Within r2SCAN+rVV10, BiAsSe in Pnma is found to have a vibrational contribution to the entropy at 50 K of 24.0 J/(mol K), a vibrational contribution to the entropy at 100 K of 57.0 J/(mol K), a vibrational contribution to the entropy at 200 K of 102.0 J/(mol K), a vibrational contribution to the entropy at 298 K of 130.2 J/(mol K), a vibrational contribution to the entropy at 600 K of 181.8 J/(mol K) and a vibrational contribution to the entropy at 1000 K of 219.9 J/(mol K).
Ca4NiO6 in R-3c was studied in r2SCAN+U, where its vibrational contribution to the entropy at 50 K equals 7 J/(mol K), its vibrational contribution to the entropy at 100 K equals 37 J/(mol K), its vibrational contribution to the entropy at 200 K equals 123 J/(mol K), its vibrational contribution to the entropy at 298 K equals 201 J/(mol K), its vibrational contribution to the entropy at 600 K equals 371 J/(mol K) and its vibrational contribution to the entropy at 1000 K equals 505 J/(mol K).
Within r²SCAN, Pd2La5O12 in C2/m, monoclinic is found to have a vibrational contribution to the entropy at 50 K of 30 J/(mol K), a vibrational contribution to the entropy at 100 K of 108 J/(mol K), a vibrational contribution to the entropy at 200 K of 279 J/(mol K), a vibrational contribution to the entropy at 298 K of 422 J/(mol K), a vibrational contribution to the entropy at 600 K of 718 J/(mol K) and a vibrational contribution to the entropy at 1000 K of 954 J/(mol K).
Within r2SCAN+U, BaCe(CO3)2F in R-3m is found to have a vibrational contribution to the entropy at 50 K of 28 J/(mol K), a vibrational contribution to the entropy at 100 K of 80 J/(mol K), a vibrational contribution to the entropy at 200 K of 173 J/(mol K), a vibrational contribution to the entropy at 298 K of 242 J/(mol K), a vibrational contribution to the entropy at 600 K of 388 J/(mol K) and a vibrational contribution to the entropy at 1000 K of 514 J/(mol K).
Within r2SCAN+U, FeAlO5P in P21/c, monoclinic is found to have a vibrational contribution to the entropy at 50 K of 7.2 J/(mol K), a vibrational contribution to the entropy at 100 K of 29.6 J/(mol K), a vibrational contribution to the entropy at 200 K of 80.8 J/(mol K), a vibrational contribution to the entropy at 298 K of 126.4 J/(mol K), a vibrational contribution to the entropy at 600 K of 232.8 J/(mol K) and a vibrational contribution to the entropy at 1000 K of 325.6 J/(mol K).
Ba2PbB6O12 in R-3c was studied in r²SCAN, where its vibrational contribution to the entropy at 50 K equals 50 J/(mol K), its vibrational contribution to the entropy at 100 K equals 141 J/(mol K), its vibrational contribution to the entropy at 200 K equals 288 J/(mol K), its vibrational contribution to the entropy at 298 K equals 403 J/(mol K), its vibrational contribution to the entropy at 600 K equals 666 J/(mol K) and its vibrational contribution to the entropy at 1000 K equals 901 J/(mol K).
Within r²SCAN, MgGaAlS4 in I-4 is found to have a vibrational contribution to the entropy at 50 K of 14.7 J/(mol K), a vibrational contribution to the entropy at 100 K of 50.4 J/(mol K), a vibrational contribution to the entropy at 200 K of 121.8 J/(mol K), a vibrational contribution to the entropy at 298 K of 177.8 J/(mol K), a vibrational contribution to the entropy at 600 K of 290.5 J/(mol K) and a vibrational contribution to the entropy at 1000 K of 378.0 J/(mol K).
TiCaN2 in Pmmn, orthorhombic was studied in r²SCAN, where its vibrational contribution to the entropy at 50 K equals 3.2 J/(mol K), its vibrational contribution to the entropy at 100 K equals 16.0 J/(mol K), its vibrational contribution to the entropy at 200 K equals 47.6 J/(mol K), its vibrational contribution to the entropy at 298 K equals 74.4 J/(mol K), its vibrational contribution to the entropy at 600 K equals 134.0 J/(mol K) and its vibrational contribution to the entropy at 1000 K equals 182.4 J/(mol K).
Bi2Ca2Sr2O in I4/mmm, tetragonal was studied in r2SCAN+rVV10, where its vibrational contribution to the entropy at 50 K equals 39.2 J/(mol K), its vibrational contribution to the entropy at 100 K equals 107.1 J/(mol K), its vibrational contribution to the entropy at 200 K equals 205.1 J/(mol K), its vibrational contribution to the entropy at 298 K equals 270.2 J/(mol K), its vibrational contribution to the entropy at 600 K equals 388.5 J/(mol K) and its vibrational contribution to the entropy at 1000 K equals 477.4 J/(mol K).
CaMgGe2O6 in C2/c was studied in r²SCAN, where its vibrational contribution to the entropy at 50 K equals 7 J/(mol K), its vibrational contribution to the entropy at 100 K equals 36 J/(mol K), its vibrational contribution to the entropy at 200 K equals 110 J/(mol K), its vibrational contribution to the entropy at 298 K equals 175 J/(mol K), its vibrational contribution to the entropy at 600 K equals 320 J/(mol K) and its vibrational contribution to the entropy at 1000 K equals 440 J/(mol K).
Within r²SCAN, Nowotny–Juza CdLiAs is found to have a vibrational contribution to the entropy at 50 K of 13.2 J/(mol K), a vibrational contribution to the entropy at 100 K of 36.9 J/(mol K), a vibrational contribution to the entropy at 200 K of 76.2 J/(mol K), a vibrational contribution to the entropy at 298 K of 103.2 J/(mol K), a vibrational contribution to the entropy at 600 K of 153.6 J/(mol K) and a vibrational contribution to the entropy at 1000 K of 191.4 J/(mol K).
Within r²SCAN, Pb8Zn(BO3)6 in R-3 is found to have a vibrational contribution to the entropy at 50 K of 135 J/(mol K), a vibrational contribution to the entropy at 100 K of 317 J/(mol K), a vibrational contribution to the entropy at 200 K of 607 J/(mol K), a vibrational contribution to the entropy at 298 K of 822 J/(mol K), a vibrational contribution to the entropy at 600 K of 1280 J/(mol K) and a vibrational contribution to the entropy at 1000 K of 1666 J/(mol K).
calcite-type GaBO3 was studied in r²SCAN, where its vibrational contribution to the entropy at 50 K equals 1.5 J/(mol K), its vibrational contribution to the entropy at 100 K equals 9.5 J/(mol K), its vibrational contribution to the entropy at 200 K equals 35.5 J/(mol K), its vibrational contribution to the entropy at 298 K equals 61.5 J/(mol K), its vibrational contribution to the entropy at 600 K equals 125.0 J/(mol K) and its vibrational contribution to the entropy at 1000 K equals 181.5 J/(mol K).
FeBi12O20 in I222, orthorhombic was studied in r2SCAN+U, where its vibrational contribution to the entropy at 50 K equals 145 J/(mol K), its vibrational contribution to the entropy at 100 K equals 356 J/(mol K), its vibrational contribution to the entropy at 200 K equals 700 J/(mol K), its vibrational contribution to the entropy at 298 K equals 960 J/(mol K), its vibrational contribution to the entropy at 600 K equals 1482 J/(mol K) and its vibrational contribution to the entropy at 1000 K equals 1888 J/(mol K).
Within r2SCAN+rVV10, ScPSe2S2 in P-1, triclinic is found to have a vibrational contribution to the entropy at 50 K of 21.6 J/(mol K), a vibrational contribution to the entropy at 100 K of 60.6 J/(mol K), a vibrational contribution to the entropy at 200 K of 128.4 J/(mol K), a vibrational contribution to the entropy at 298 K of 178.2 J/(mol K), a vibrational contribution to the entropy at 600 K of 276.0 J/(mol K) and a vibrational contribution to the entropy at 1000 K of 350.4 J/(mol K).
IrScSr3O6 in R-3c, rhombohedral was studied in r²SCAN, where its vibrational contribution to the entropy at 50 K equals 14 J/(mol K), its vibrational contribution to the entropy at 100 K equals 62 J/(mol K), its vibrational contribution to the entropy at 200 K equals 162 J/(mol K), its vibrational contribution to the entropy at 298 K equals 244 J/(mol K), its vibrational contribution to the entropy at 600 K equals 415 J/(mol K) and its vibrational contribution to the entropy at 1000 K equals 550 J/(mol K).
Within r²SCAN, CuYSrS3 in P21/m, monoclinic is found to have a vibrational contribution to the entropy at 50 K of 18.6 J/(mol K), a vibrational contribution to the entropy at 100 K of 63.0 J/(mol K), a vibrational contribution to the entropy at 200 K of 140.4 J/(mol K), a vibrational contribution to the entropy at 298 K of 194.4 J/(mol K), a vibrational contribution to the entropy at 600 K of 295.2 J/(mol K) and a vibrational contribution to the entropy at 1000 K of 370.8 J/(mol K).
Within r²SCAN, AlSrSiN3 in P21, monoclinic is found to have a vibrational contribution to the entropy at 50 K of 4.2 J/(mol K), a vibrational contribution to the entropy at 100 K of 18.6 J/(mol K), a vibrational contribution to the entropy at 200 K of 54.6 J/(mol K), a vibrational contribution to the entropy at 298 K of 88.2 J/(mol K), a vibrational contribution to the entropy at 600 K of 169.8 J/(mol K) and a vibrational contribution to the entropy at 1000 K of 240.0 J/(mol K).
Within r²SCAN, AlHg2CuS4 in I-4, tetragonal is found to have a vibrational contribution to the entropy at 50 K of 56.0 J/(mol K), a vibrational contribution to the entropy at 100 K of 116.0 J/(mol K), a vibrational contribution to the entropy at 200 K of 212.8 J/(mol K), a vibrational contribution to the entropy at 298 K of 281.6 J/(mol K), a vibrational contribution to the entropy at 600 K of 413.6 J/(mol K) and a vibrational contribution to the entropy at 1000 K of 514.4 J/(mol K).
NaAlO2 in Pna21 was studied in r²SCAN, where its vibrational contribution to the entropy at 50 K equals 3.2 J/(mol K), its vibrational contribution to the entropy at 100 K equals 14.8 J/(mol K), its vibrational contribution to the entropy at 200 K equals 43.6 J/(mol K), its vibrational contribution to the entropy at 298 K equals 69.2 J/(mol K), its vibrational contribution to the entropy at 600 K equals 126.4 J/(mol K) and its vibrational contribution to the entropy at 1000 K equals 174.4 J/(mol K). As measured, it has a standard entropy of 70.291 J/(mol K) (298 K).
Within r²SCAN, YF3 in Cmcm, orthorhombic is found to have a vibrational contribution to the entropy at 50 K of 3.6 J/(mol K), a vibrational contribution to the entropy at 100 K of 18.4 J/(mol K), a vibrational contribution to the entropy at 200 K of 56.4 J/(mol K), a vibrational contribution to the entropy at 298 K of 87.6 J/(mol K), a vibrational contribution to the entropy at 600 K of 151.6 J/(mol K) and a vibrational contribution to the entropy at 1000 K of 201.2 J/(mol K). Experimentally, YF3 (Pnma) has a standard entropy of 88.7 J/(mol K) (298 K).
Within r²SCAN, SrAlTaO5 in C2/c is found to have a vibrational contribution to the entropy at 50 K of 12.0 J/(mol K), a vibrational contribution to the entropy at 100 K of 40.0 J/(mol K), a vibrational contribution to the entropy at 200 K of 100.0 J/(mol K), a vibrational contribution to the entropy at 298 K of 152.8 J/(mol K), a vibrational contribution to the entropy at 600 K of 269.6 J/(mol K) and a vibrational contribution to the entropy at 1000 K of 365.6 J/(mol K).
Within r2SCAN+rVV10, EuSr3Cl8 in I4/mmm, tetragonal is found to have a vibrational contribution to the entropy at 50 K of 55 J/(mol K), a vibrational contribution to the entropy at 100 K of 169 J/(mol K), a vibrational contribution to the entropy at 200 K of 342 J/(mol K), a vibrational contribution to the entropy at 298 K of 454 J/(mol K), a vibrational contribution to the entropy at 600 K of 659 J/(mol K) and a vibrational contribution to the entropy at 1000 K of 811 J/(mol K).
Within r²SCAN, ZrSr6O8 in Fm-3m, cubic is found to have a vibrational contribution to the entropy at 50 K of 27 J/(mol K), a vibrational contribution to the entropy at 100 K of 100 J/(mol K), a vibrational contribution to the entropy at 200 K of 253 J/(mol K), a vibrational contribution to the entropy at 298 K of 375 J/(mol K), a vibrational contribution to the entropy at 600 K of 616 J/(mol K) and a vibrational contribution to the entropy at 1000 K of 802 J/(mol K).